First-principles data

formula & symmetry & case & theory & remark & result \\
\hline
moganite (SiO2) & - & silicon interstitial (Si_i) & DFT-HSE06 & - & ε(+4/+2) − Ev 1.36 eV; Ec − ε(+4/+2) 6.41 eV; ε(+2/0) − Ev 4.09 eV; Ec − ε(+2/0) 3.68 eV; ε(0/-1) − Ev 5.50 eV; Ec − ε(0/-1) 2.27 eV \\
NaEuTi2O6 & Pmn21 & - & r²SCAN shifted to the HSE06 gap & - & long-wavelength refractive index 2.22; high-frequency dielectric constant 4.93; refractive index at 589 nm 2.33; long-wavelength birefringence 0.014; Δn at 589 nm 0.011; νd 10 \\
ordered ZnSe0.2S0.8 & I-4m2 & - & DFT-r2SCAN & - & phonon thermal conductivity κph in the direction where it is highest, from the Boltzmann equation with r2SCAN at 300 K 19.69 W/m-K \\
FrCuFeF6 & P1 & - & r²SCAN+U & - & volume per atom 15.8 Å³/atom \\
HfNiP & P6_3/mmc & - & DFT-r2SCAN & - & E_f -1.16 eV atom⁻¹ \\
tetragonal BaWO4 & - & - & revPBE & - & second-order elastic constant C33 67.2 GPa; second-order elastic constant C44 21.6 GPa; second-order elastic constant C66 22.9 GPa \\
ZnSnSb2(100) (I-42d)/CdSnAs2(100) (I-42d) junction, fit 3 & - & - & r²SCAN+rVV10 with HSE06 band edges & not checked against measurements & VBO (ZnSnSb2 − CdSnAs2) 0.52 eV; CBO (ZnSnSb2 − CdSnAs2) 0.69 eV \\
C8H10CdK2N2 & C2/c & holes & HSE06+SOC & - & Seebeck coefficient at 600 K and a carrier concentration of 1e+18 cm⁻³ 711 μV/K; Seebeck coefficient at 600 K and a carrier concentration of 1e+19 cm⁻³ 512 μV/K; Seebeck coefficient at 600 K and a carrier concentration of 1e+20 cm⁻³ 313 μV/K; Seebeck coefficient at 600 K and a carrier concentration of 1e+21 cm⁻³ 109 μV/K \\